formula & symmetry & case & functional & remark & result \\
\hline
Sc2CF2 & P-3m1 & P on C's site & r²SCAN+rVV10 with HSE06 band edges & further charges may be stable & (+1/0) CTL above the VBM 1.84 eV; (+1/0) CTL below the CBM 0.01 eV \\
PbO & I4/m & - & r²SCAN+rVV10 & - & average QTAIM charge of Pb 1.22 e; average QTAIM charge of O -1.22 e \\
Mg6Ga3Sn & P21/c & - & DFT (r2SCAN) & - & shortest Mg–Ga distance 2.72 angstrom; first-neighbor distance r(Ga–Ga) 2.74 angstrom; shortest Mg–Sn distance 2.85 angstrom \\
Os(0001) bonded to MgO(001) & - & - & r²SCAN+rVV10 with HSE06 band edges & - & electron Schottky barrier 4.54 eV \\
Ge2Sb2Te5(20-1) slab & Cm & Te-terminated, with Sb beneath and, on the other side, Te-terminated, with Ge beneath & r²SCAN+rVV10 & - & average surface formation energy 0.31 J/m2; average of the principal surface stresses (mean of both faces, tension positive) -0.1 N/m \\
HgPbSe2 & P-4m2 & - & hybrid DFT (HSE06) & - & V/N 34.6 Å³/atom \\
Sc2Ni3Zn & P63/mmc & - & DFT (r2SCAN) & - & ħω_p (intraband, unscreened) 3.88 eV; minimum unscreened plasma energy over polarizations 3.19 eV; lowest bulk plasmon energy 13.51 eV; plasmonic figure of merit −ε′/ε″ at 633 nm 0.52; solar-weighted absorptance of an optically thick sample 36 %; visible transmittance T_vis at a film thickness of 10 nm 22 % \\
ScPSe3S & P-1 & - & r²SCAN + SOC & - & energy separation of the spin-split valence bands 0.00 meV; k-linear spin-splitting coefficient of the valence band 0.00 eV Å; conduction-electron spin splitting 0.00 meV; conduction-band spin-splitting coefficient α 0.00 eV Å \\
Sc2Rh4ZnIn & R-3m & - & DFT (r2SCAN) & - & average QTAIM charge of Sc 1.59 e; average QTAIM charge of Rh -0.97 e; average QTAIM charge of Zn 0.25 e; average QTAIM charge of In 0.46 e \\
YbThGe2O7 & C2 & - & hybrid DFT (HSE06) & - & calculated smallest direct gap 0.91 eV; calculated E_g^SOC 0.39 eV; calculated spin-orbit-corrected direct band-gap energy 0.43 eV \\
BiIn2S4 & P4/nnc & neutral Bi vacancy, Bi-rich & r²SCAN+rVV10 & - & unrelaxed defect formation energy 4.20 eV \\
Y2Sc2Si2N & I4/mmm & in the unit cell of Y2Sc2Ge2N & DFT (r2SCAN) & - & nearest-neighbor distance averaged over all atoms 2.485 angstrom; mean distance between the silicon site and the 9 closest atoms 3.014 angstrom \\
CrMo2Se4S2 & Pc & - & r²SCAN+rVV10 & metallic, and in good metals electrons carry most of the heat & Pugh ratio (K/G) 1.50; longitudinal sound velocity v_L 3.95 km s⁻¹; shear-wave speed c_s 2.35 km s⁻¹; average sound velocity 2.60 km s⁻¹; Θ_D 288 K; minimum phonon thermal conductivity 0.67 W m⁻¹ K⁻¹ \\
CoNb3S6 & P6322 & - & DFT (r2SCAN) & - & shear elastic modulus 62 GPa; Young's modulus of elasticity 151 GPa \\
Sr2Pd9Al16 & Immm & - & DFT (r2SCAN) & - & CIELAB lightness 78; a* value 6; CIELAB yellow-blue coordinate b* 6; CIELAB chroma 8 \\
cubic perovskite TlMnCl3 & Pm-3m & - & B3LYP & - & bulk modulus B_0 32 GPa \\
Sr4PbO5 & I4 & - & r²SCAN shifted to the HSE06 gap + SOC & - & n_o(589 nm) 2.16; refractive index for 589 nm light polarised parallel to the c-axis 2.21 \\
LaAu2ZnSi & I-4m2 & - & DFT (r2SCAN) & - & absorptive part of the interband relative permittivity at 3 eV 11; absorptive part of the interband relative permittivity at 5 eV 6.2 \\
Hf2Ni3IrSi4 & P-4m2 & - & DFT (r2SCAN) & - & plasma frequency 3.42 eV; rms Fermi velocity ⟨v_F²⟩^(1/2) 4.55 ×10⁵ m/s; figure of merit ρ_0λ 21.9 ×10⁻¹⁶ Ω m²; ħω_p,min 3.30 eV; maximum plasma frequency 3.65 eV; ρλ along the most favorable axis 21.5 ×10⁻¹⁶ Ω m² \\
Mg3La4Y(110) slab & P4/mmm & film thickness 8.2 Å & HSEsol & doubtful: it includes the strain energy of another functional's geometry & surface energy 0.86 J/m2 \\
BiAl2Se4 & P4/nnc & - & r²SCAN+rVV10 & - & elastic constant C11 51.8 GPa; elastic constant C12 2.7 GPa; elastic constant C13 11.9 GPa; elastic constant C33 90.4 GPa; elastic constant C44 20.2 GPa; elastic constant C66 14.2 GPa \\
Sr4Mn3O10 & Cmce & - & r²SCAN+U shifted to the HSE06 gap & - & n(0) 2.15; optical permittivity ε_opt 4.61; index of refraction at 589 nm 2.23; birefringence Δn at long wavelengths 0.078; birefringence Δn at 589 nm 0.083; Abbe value 18 \\
CaF2 & Fm-3m & Na_Ca-La_Ca & hybrid DFT (HSE06) & - & pair binding energy for Fermi level at the host's own trapped hole's level (positive means attraction) -0.07 eV; pair binding energy for E_F = E_v + E_g/2 (positive means attraction) 0.59 eV; pair binding energy for neutral defects (positive means attraction) 8.00 eV \\
Mg2Zn3Te5 & I-4m2 & - & DFT (r2SCAN) & - & lowest zone-center optical phonon frequency (negative if imaginary) 35.03 1/cm; ε_∞ (isotropic average) 6.545; directionally averaged long-wavelength refractive index 2.558; optical anisotropy Δn (n_e − n_o) -0.037 \\
MgNi2IrC & P4/mmm & - & DFT (r2SCAN) & - & average QTAIM charge of Mg 1.62 e; average QTAIM charge of Ni 0.05 e; average QTAIM charge of Ir -0.69 e; average QTAIM charge of C -1.04 e \\
Ti2VTe6 & C2/m & - & r²SCAN+rVV10 & - & plasma frequency 2.13 eV; rms Fermi velocity ⟨v_F²⟩^(1/2) 3.98 ×10⁵ m/s; figure of merit ρ_0λ 48.1 ×10⁻¹⁶ Ω m²; ħω_p,min 1.43 eV; maximum plasma frequency 2.68 eV; ρλ along the most favorable axis 29.4 ×10⁻¹⁶ Ω m² \\
Zr3SiO & Cmcm & (010) surface & DFT (PBEsol) & - & WF 3.58 eV \\
ordered Ba0.75Ca0.25Te & Cmmm & -1% equibiaxial strain in (001) & hybrid DFT (HSE06) & - & calculated band gap 2.21 eV \\
Er3Si5(0001)/Si(111) contact with C dopant atoms on interfacial Si sites & - & sheet concentration of 1.3×10¹⁴ atoms/cm² & hybrid DFT (HSE06) & another sort of site lies lower; a coarse k-mesh; an idealized interface; the same calculation in r2SCAN failed its lab check & ΔSBH for electrons (doped − undoped) 0.03 eV \\
Ba6PdAu2 & Pnnm & - & r²SCAN with the coupling to phonons & - & r2SCAN Sommerfeld coefficient 16.47 mJ/(mol K²) \\
Ca3NiGa3Si2 & P-62m & - & DFT (r2SCAN) & - & average interband contribution to Im(ε) in the 800–2500 nm range 24 \\
L12 TiRh3 & - & +3% [111] uniaxial strain, lateral dimensions fixed & HSE03 & - & lowest zone-center optical phonon frequency (negative if imaginary) 136.4 1/cm \\